According to r²SCAN+rVV10, C4H2Cl2N2S (P21/c) has a mean Bader charge (C) of 0.42 e, a mean Bader charge (H) of 0.10 e, a mean Bader charge (N) of -1.40 e, a mean Bader charge (S) of 1.28 e and a mean Bader charge (Cl) of -0.20 e.
At the r²SCAN level, Sc6IrAl5 (Cmmm) shows a mean Bader charge (Sc) of 1.38 e, a mean Bader charge (Ir) of -2.67 e and a mean Bader charge (Al) of -1.12 e.
At the r²SCAN level, Cs2Sr2(CO3)3 (I213) shows a mean Bader charge (Cs) of 0.89 e, a mean Bader charge (Sr) of 1.69 e, a mean Bader charge (C) of 2.31 e and a mean Bader charge (O) of -1.34 e.
According to r²SCAN, yttrium niobium germanide (YNbGe) (I4/mmm) has a mean Bader charge (Y) of 1.51 e, a mean Bader charge (Nb) of 0.38 e and a mean Bader charge (Ge) of -1.89 e.
At the r²SCAN+rVV10 level, Ru(HF2)F4 (P-1) shows a mean Bader charge (Ru) of 2.52 e, a mean Bader charge (H) of 0.75 e and a mean Bader charge (F) of -0.55 e.
At the r²SCAN+rVV10 level, rubidium sodium ytterbium bromide (Rb2NaYbBr6) (Fm-3m) shows a mean Bader charge (Rb) of 0.89 e, a mean Bader charge (Na) of 0.87 e, a mean Bader charge (Yb) of 1.94 e and a mean Bader charge (Br) of -0.76 e.
According to r²SCAN+rVV10, intermetallic LaMgBi2 (P4/nmm) has a mean Bader charge (La) of 1.38 e, a mean Bader charge (Mg) of 1.46 e and a mean Bader charge (Bi) of -1.42 e.
According to r²SCAN, barium niobium vanadium oxide (BaNb2V2O11) (R-3m) has a mean Bader charge (Ba) of 1.69 e, a mean Bader charge (Nb) of 2.96 e, a mean Bader charge (V) of 2.27 e and a mean Bader charge (O) of -1.11 e.
According to r²SCAN, intermetallic V6Cr5Co (Immm) has a mean Bader charge (V) of 0.55 e, a mean Bader charge (Cr) of -0.40 e and a mean Bader charge (Co) of -1.26 e.
According to r²SCAN, intermetallic FeNi (Fd-3m) has a mean Bader charge (Fe) of 0.27 e and a mean Bader charge (Ni) of -0.27 e.
According to r²SCAN+rVV10, Cs2TeCl4F2 (I4/mmm) has a mean Bader charge (Cs) of 0.89 e, a mean Bader charge (Te) of 2.14 e, a mean Bader charge (Cl) of -0.61 e and a mean Bader charge (F) of -0.75 e.
According to r²SCAN, Ti8Sn4ON3 (P-3m1) has a mean Bader charge (Ti) of 1.40 e, a mean Bader charge (Sn) of -0.94 e, a mean Bader charge (O) of -1.55 e and a mean Bader charge (N) of -1.96 e.